Computed values

| compound | symmetry | method | result |
|---|---|---|---|
| cubic ZrCoIrSn intermetallic | F-43m | DFT (r2SCAN) | unit cell volume (Z = 4) 266.6 Å³ |
| cubic aluminum germanide Al$_{3}$Ge | Fm-3m | DFT (r2SCAN) | unit cell volume 270.1 Å³; number of formula units Z 4 |
| La4Fe2Zn2BC | I4/mmm | MACE-MPA-0 (machine-learned potential) | unit cell volume (20 atoms) 426.0 Å³ |
| ZrZn5 | P2/m | SOGGA | unit cell volume 91.11 Å³; number of atoms in the cell 6; volume per atom 15.19 Å³ |